Calculated properties

Al7C3N3 (space group P6_3mc) by DFT (r2SCAN) -> energy above the ground-state hull 110 meV per atom, atomization energy per atom 5.56 eV per atom, Fermi-level density of states 0.10 per eV per atom, bare linear specific-heat coefficient γb 3.0 mJ/(mol K²), ρ 3.08 g/cm³; vs expt.: density = 3.046 g/cm³
CoNbS2 (space group P21/c) by DFT (r2SCAN) -> energy above the ground-state hull 152 meV per atom, atomization energy per atom 5.12 eV per atom, Fermi-level density of states 0.20 per eV per atom, bare linear specific-heat coefficient γb 1.92 mJ/(mol K²), ρ 5.78 g/cm³
Mg2ZrIn5 (space group I4/mmm) by DFT (r2SCAN) -> energy above the ground-state hull 95 meV per atom, atomization energy per atom 2.78 eV per atom, Fermi-level density of states 0.45 per eV per atom, bare linear specific-heat coefficient γb 8.56 mJ/(mol K²), ρ 6.42 g/cm³
HfFeGe (space group I4/mmm) by DFT (r2SCAN) -> energy above the ground-state hull 9 meV per atom, atomization energy per atom 5.52 eV per atom, Fermi-level density of states 0.48 per eV per atom, bare linear specific-heat coefficient γb 3.39 mJ/(mol K²), ρ 10.63 g/cm³, E_form (SOC) -0.548 eV per atom
Mg2NbNi9 (space group P4/mmm) by DFT (r2SCAN) -> energy above the ground-state hull 39 meV per atom, atomization energy per atom 4.45 eV per atom, Fermi-level density of states 0.46 per eV per atom, bare linear specific-heat coefficient γb 13.1 mJ/(mol K²), ρ 7.84 g/cm³
Y2MnCo2 (space group Immm) by DFT (r2SCAN) -> energy above the ground-state hull 57 meV per atom, atomization energy per atom 4.27 eV per atom, Fermi-level density of states 0.50 per eV per atom, bare linear specific-heat coefficient γb 5.90 mJ/(mol K²), ρ 6.18 g/cm³
V4GaC2As (space group P-6m2) by DFT (r2SCAN) -> energy above the ground-state hull 32 meV per atom, atomization energy per atom 5.54 eV per atom, Fermi-level density of states 0.52 per eV per atom, bare linear specific-heat coefficient γb 9.76 mJ/(mol K²), ρ 6.55 g/cm³
Y5Fe2S2 (space group Cmcm) by DFT (r2SCAN) -> energy above the ground-state hull 154 meV per atom, atomization energy per atom 4.84 eV per atom, Fermi-level density of states 0.56 per eV per atom, bare linear specific-heat coefficient γb 11.88 mJ/(mol K²), ρ 5.18 g/cm³
SrPdSi2 (space group Cmcm) by DFT (r2SCAN) -> energy above the ground-state hull 43 meV per atom, atomization energy per atom 4.44 eV per atom, Fermi-level density of states 0.41 per eV per atom, bare linear specific-heat coefficient γb 3.88 mJ/(mol K²), ρ 5.17 g/cm³
Y4NiGa (space group P2_1/m) by DFT (r2SCAN) -> energy above the ground-state hull 71 meV per atom, atomization energy per atom 4.33 eV per atom, Fermi-level density of states 0.78 per eV per atom, bare linear specific-heat coefficient γb 10.98 mJ/(mol K²), ρ 5.12 g/cm³
SrCa3Pd (space group Pm) by DFT (r2SCAN) -> energy above the ground-state hull 49 meV per atom, atomization energy per atom 2.72 eV per atom, Fermi-level density of states 0.74 per eV per atom, bare linear specific-heat coefficient γb 8.70 mJ/(mol K²), ρ 2.85 g/cm³
MnPdAu2 (space group P4/mmm) by DFT (r2SCAN) -> energy above the ground-state hull 0.0 meV per atom, atomization energy per atom 3.90 eV per atom, Fermi-level density of states 0.21 per eV per atom, bare linear specific-heat coefficient γb 2.00 mJ/(mol K²), ρ 14.25 g/cm³, E_form (SOC) -0.371 eV per atom
Cu3MgFe4O12 (space group Im-3) by r2SCAN+U -> energy above the ground-state hull 140 meV per atom, Fermi-level density of states 0.09 per eV per atom, bare linear specific-heat coefficient γb 4.2 mJ/(mol K²), ρ 5.36 g/cm³
Ba5P (space group C2/m) by DFT (r2SCAN) -> energy above the ground-state hull 73 meV per atom, atomization energy per atom 2.71 eV per atom, Fermi-level density of states 0.71 per eV per atom, bare linear specific-heat coefficient γb 10.08 mJ/(mol K²), ρ 3.75 g/cm³
Hf2ZrIr3 (space group Cmmm) by DFT (r2SCAN) -> energy above the ground-state hull 110 meV per atom, atomization energy per atom 7.56 eV per atom, Fermi-level density of states 0.64 per eV per atom, bare linear specific-heat coefficient γb 9.12 mJ/(mol K²), ρ 16.15 g/cm³, E_form (SOC) -0.928 eV per atom
SrCoRhGe2 (space group I-4m2) by DFT (r2SCAN) -> energy above the ground-state hull 30 meV per atom, atomization energy per atom 4.52 eV per atom, Fermi-level density of states 0.29 per eV per atom, bare linear specific-heat coefficient γb 3.40 mJ/(mol K²), ρ 7.14 g/cm³
Mg2Ga2Al3 (space group Cmmm) by DFT (r2SCAN) -> energy above the ground-state hull 73 meV per atom, atomization energy per atom 2.87 eV per atom, Fermi-level density of states 0.34 per eV per atom, bare linear specific-heat coefficient γb 5.60 mJ/(mol K²), ρ 3.63 g/cm³
Hf2GeSi (space group P2_1/m) by DFT (r2SCAN) -> energy above the ground-state hull 25 meV per atom, atomization energy per atom 6.07 eV per atom, Fermi-level density of states 0.23 per eV per atom, bare linear specific-heat coefficient γb 2.16 mJ/(mol K²), ρ 10.89 g/cm³, E_form (SOC) -0.756 eV per atom
Y2Pd5Si2 (space group P4/mmm) by DFT (r2SCAN) -> energy above the ground-state hull 0.0 meV per atom, atomization energy per atom 5.20 eV per atom, Fermi-level density of states 0.29 per eV per atom, bare linear specific-heat coefficient γb 6.21 mJ/(mol K²), ρ 8.29 g/cm³
MnAuTe4 (space group P2/m) by r2SCAN+rVV10 -> energy above the ground-state hull 13 meV per atom, atomization energy per atom 3.11 eV per atom, Fermi-level density of states 0.30 per eV per atom, bare linear specific-heat coefficient γb 4.26 mJ/(mol K²), ρ 7.62 g/cm³, E_form (SOC) -0.227 eV per atom
Sm2CuAs3O (space group Pnma) by DFT (r2SCAN) -> energy above the ground-state hull 0.0 meV per atom, Fermi-level density of states 0.11 per eV per atom, bare linear specific-heat coefficient γb 1.75 mJ/(mol K²), ρ 7.34 g/cm³
La2PdAu (space group Pmc2_1) by DFT (r2SCAN) -> energy above the ground-state hull 4 meV per atom, atomization energy per atom 4.71 eV per atom, Fermi-level density of states 0.84 per eV per atom, bare linear specific-heat coefficient γb 7.88 mJ/(mol K²), ρ 9.06 g/cm³, E_form (SOC) -0.882 eV per atom
Y6ZnSn2 (space group P-62m) by DFT (r2SCAN) -> energy above the ground-state hull 15 meV per atom, atomization energy per atom 4.22 eV per atom, Fermi-level density of states 0.52 per eV per atom, bare linear specific-heat coefficient γb 10.98 mJ/(mol K²), ρ 5.44 g/cm³, E_form (SOC) -0.590 eV per atom
BiIn4SnSe8 (space group R3m) by r2SCAN+rVV10 -> energy above the ground-state hull 93 meV per atom, atomization energy per atom 3.24 eV per atom, Fermi-level density of states 0.18 per eV per atom, bare linear specific-heat coefficient γb 5.9 mJ/(mol K²), ρ 5.83 g/cm³, E_form (SOC) -0.491 eV per atom